DFT results

Compound; Symmetry; Theory; Result
As2BGa2Sb; Cm, No. 8; DFT (PBE); "unit cell volume 262.4 Å³; number of atoms in the cell 12; volume per atom 21.87 Å³"
Nb2Ta6Ti; P-3m1, No. 164; PET-OMat-S (machine-learned potential); conventional cell volume (Z = 1) 163.4 Å³
Sb4Zr5; P6_3/mcm, No. 193; DFT (PBEsol); "cell volume 388.4 Å³; number of atoms in the cell 18; volume per atom 21.58 Å³"
MnN (manganese mononitride); Fm-3m, No. 225; AM05; "volume of the conventional unit cell 66.13 Å³; number of atoms in the cell 8; volume per atom 8.266 Å³"
Hg4Zn4Se7Te; P3m1; Stillinger-Weber (force field); "unit cell volume (16 atoms) 412.9 Å³; volume per atom 25.81 Å³"
Hf5Zr3S4; Cm; DFT (PBEsol); unit-cell volume (24 atoms) 458.8 Å³
MgNa2O6Pt2; C2/m, No. 12; r2SCAN meta-GGA; unit cell volume (22 atoms) 262.0 Å³
As2Cd2Sr; P-3m1, No. 164; DFT (PBEsol); "unit cell volume (5 atoms) 125.0 Å³; volume per atom 24.99 Å³"